{"formula": "WTc2Se4", "sg": "P1", "xc": "r2SCAN meta-GGA", "nearest-neighbour Tc–Se distance [Å]": 2.48, "nearest-neighbour W–Se distance [Å]": 2.53}
{"formula": "Cu2NiS3", "sg": "Cc", "xc": "r2SCAN meta-GGA", "nearest-neighbour Ni–S distance [Å]": 2.17, "nearest-neighbour Cu–S distance [Å]": 2.24}
{"formula": "Na2CaMnCl6", "sg": "R3", "xc": "r2SCAN+U+rVV10", "nearest-neighbour Mn–Cl distance [Å]": 2.53, "nearest-neighbour Ca–Cl distance [Å]": 2.69, "nearest-neighbour Na–Cl distance [Å]": 2.70}
{"formula": "Tl2Cd(TeO3)2", "sg": "C2/m", "xc": "r2SCAN+rVV10", "nearest-neighbour Te–O distance [Å]": 1.86, "nearest-neighbour Cd–O distance [Å]": 2.29, "nearest-neighbour Tl–O distance [Å]": 2.52}
{"formula": "KCuCrSe2S", "sg": "P2_1/m", "xc": "r2SCAN meta-GGA", "nearest-neighbour Cu–Se distance [Å]": 2.36, "nearest-neighbour Cr–S distance [Å]": 2.38, "nearest-neighbour K–S distance [Å]": 3.16}
{"formula": "copper disulfide", "sg": "Pa-3", "xc": "r2SCAN meta-GGA", "closest S–S contact distance [Å]": 2.02, "nearest-neighbour Cu–S distance [Å]": 2.45}
{"formula": "K2TiTe2S", "sg": "C2/c", "xc": "r2SCAN+rVV10", "nearest-neighbour Ti–S distance [Å]": 2.19, "nearest-neighbour Ti–Te distance [Å]": 2.70, "nearest-neighbour K–S distance [Å]": 3.11}
{"formula": "C18H14AuCl2PS", "sg": "P-1", "xc": "r2SCAN+rVV10", "nearest-neighbour C–H distance [Å]": 1.08, "closest C–C contact distance [Å]": 1.39, "nearest-neighbour C–P distance [Å]": 1.78, "nearest-neighbour Au–C distance [Å]": 2.04, "nearest-neighbour P–S distance [Å]": 2.04, "nearest-neighbour Au–Cl distance [Å]": 2.33}
{"formula": "Cd2P3I", "sg": "C2/c", "xc": "r2SCAN meta-GGA", "closest P–P contact distance [Å]": 2.19, "nearest-neighbour Cd–P distance [Å]": 2.61, "nearest-neighbour Cd–I distance [Å]": 3.03}
{"formula": "PdPtZnIn", "sg": "F-43m", "xc": "r2SCAN meta-GGA", "nearest-neighbour Pd–Zn distance [Å]": 2.74, "nearest-neighbour Pt–In distance [Å]": 2.74, "nearest-neighbour Pt–Zn distance [Å]": 2.74}
{"formula": "Ce2Ni5C3", "sg": "P4/mbm", "xc": "r2SCAN meta-GGA", "closest C–C contact distance [Å]": 1.36, "nearest-neighbour Ni–C distance [Å]": 1.86, "nearest-neighbour Ce–C distance [Å]": 2.80}
{"formula": "titanium trichloride", "sg": "P-1", "xc": "r2SCAN+U+rVV10", "nearest-neighbour Ti–Cl distance [Å]": 2.38}
{"formula": "La2Cu7Al3", "sg": "P2/m", "xc": "r2SCAN meta-GGA", "nearest-neighbour Cu–Al distance [Å]": 2.55, "closest Cu–Cu contact distance [Å]": 2.56, "nearest-neighbour La–Cu distance [Å]": 2.98}
{"formula": "Cs2SnAs2", "sg": "Ibam", "xc": "r2SCAN+rVV10", "nearest-neighbour Sn–As distance [Å]": 2.64, "nearest-neighbour Cs–As distance [Å]": 3.74}
{"formula": "Mn2FeIr", "sg": "I4/mmm", "xc": "r2SCAN meta-GGA", "nearest-neighbour Fe–Ir distance [Å]": 2.65, "closest Mn–Mn contact distance [Å]": 2.65}
{"formula": "CoGa(BO3)2", "sg": "R-3", "xc": "r2SCAN+U", "nearest-neighbour B–O distance [Å]": 1.37, "nearest-neighbour Co–O distance [Å]": 1.93, "nearest-neighbour Ga–O distance [Å]": 1.99}
{"formula": "FeNiSi", "sg": "P-62m", "xc": "r2SCAN meta-GGA", "nearest-neighbour Ni–Si distance [Å]": 2.24, "nearest-neighbour Fe–Si distance [Å]": 2.41}
{"formula": "NpHBr6", "sg": "C2/m", "xc": "r2SCAN+rVV10", "nearest-neighbour H–Br distance [Å]": 1.71, "nearest-neighbour Np–Br distance [Å]": 2.63}
{"formula": "Ti4CrAl3", "sg": "P4/mmm", "xc": "r2SCAN meta-GGA", "nearest-neighbour Ti–Cr distance [Å]": 2.58, "nearest-neighbour Ti–Al distance [Å]": 2.78}
{"formula": "LaHoH2I4", "sg": "P-6m2", "xc": "r2SCAN+rVV10", "nearest-neighbour Ho–H distance [Å]": 2.36, "nearest-neighbour La–H distance [Å]": 2.36, "nearest-neighbour Ho–I distance [Å]": 3.13, "nearest-neighbour La–I distance [Å]": 3.25}
{"formula": "C8H6Br2CdN4", "sg": "Cmcm", "xc": "r2SCAN+rVV10", "nearest-neighbour C–H distance [Å]": 1.08, "nearest-neighbour C–N distance [Å]": 1.33, "closest N–N contact distance [Å]": 1.33, "closest C–C contact distance [Å]": 1.39, "nearest-neighbour Cd–N distance [Å]": 2.36, "nearest-neighbour Cd–Br distance [Å]": 2.73}
{"formula": "PdPtP", "sg": "Pnma", "xc": "r2SCAN meta-GGA", "nearest-neighbour Pt–P distance [Å]": 2.33, "nearest-neighbour Pd–P distance [Å]": 2.35}
{"formula": "Y8P4Se3", "sg": "C2/m", "xc": "r2SCAN meta-GGA", "nearest-neighbour Y–P distance [Å]": 2.76, "nearest-neighbour Y–Se distance [Å]": 2.84}
{"formula": "Ba4AgAu", "sg": "C2/c", "xc": "r2SCAN+rVV10", "nearest-neighbour Ba–Au distance [Å]": 3.23, "nearest-neighbour Ba–Ag distance [Å]": 3.28}
{"formula": "Ca2CuAu4Al3", "sg": "P-4m2", "xc": "r2SCAN meta-GGA", "nearest-neighbour Au–Al distance [Å]": 2.49, "nearest-neighbour Cu–Au distance [Å]": 2.59, "nearest-neighbour Ca–Au distance [Å]": 3.30}
{"formula": "CaCu9Ge4", "sg": "I4/mcm", "xc": "r2SCAN meta-GGA", "nearest-neighbour Cu–Ge distance [Å]": 2.44, "closest Cu–Cu contact distance [Å]": 2.45, "nearest-neighbour Ca–Ge distance [Å]": 3.36}
{"formula": "Cu3TaTe3Se", "sg": "R3m", "xc": "r2SCAN+rVV10", "nearest-neighbour Ta–Se distance [Å]": 2.44, "nearest-neighbour Cu–Se distance [Å]": 2.45, "nearest-neighbour Cu–Te distance [Å]": 2.58}
{"formula": "La4Ag2InAl", "sg": "R-3m", "xc": "r2SCAN meta-GGA", "nearest-neighbour La–Al distance [Å]": 3.27, "nearest-neighbour La–Ag distance [Å]": 3.31, "nearest-neighbour La–In distance [Å]": 3.38}
{"formula": "PaPt6In", "sg": "P4/mmm", "xc": "r2SCAN meta-GGA", "nearest-neighbour Pa–Pt distance [Å]": 2.88, "closest Pt–Pt contact distance [Å]": 2.88, "nearest-neighbour Pt–In distance [Å]": 2.89}
{"formula": "La4Mn3Sb8", "sg": "I-42m", "xc": "r2SCAN+rVV10", "nearest-neighbour Mn–Sb distance [Å]": 2.74, "closest Sb–Sb contact distance [Å]": 3.11, "nearest-neighbour La–Sb distance [Å]": 3.33}
{"formula": "AgAuZn2", "sg": "Fm-3m", "xc": "r2SCAN meta-GGA", "nearest-neighbour Ag–Zn distance [Å]": 2.72, "nearest-neighbour Au–Zn distance [Å]": 2.72}
{"formula": "zirconium dibromide", "sg": "R3m", "xc": "r2SCAN+rVV10", "nearest-neighbour Zr–Br distance [Å]": 2.74}